Ni2AgGe (No. 225) by r2SCAN meta-GGA -> volume of the unit cell 206.6 Å³, number of formula units Z 4